DFT results

When the zirconium tin selenide ZrSnSe4 [P-1, triclinic] is calculated with rVV10 (remark: doubtful: it relaxed to a cell whose proportions differ from the given one's by over 8%), the unit-cell volume is 163.0 Å³ and the number of formula units Z is 1.